Task: estimate the DFT (r2SCAN) result for Al1 S5 Sn1 Sr2 [#36].
Answer: ωp 1.71 eV, rms band velocity at the Fermi level 2.94 ×10⁵ m/s, ρλ 53.0 ×10⁻¹⁶ Ω m², lowest free-carrier plasma energy 1.35 eV, maximum plasma frequency 2.13 eV and electrical resistivity times electron mean free path (ρ·λ) for transport along the best axis 34.6 ×10⁻¹⁶ Ω m²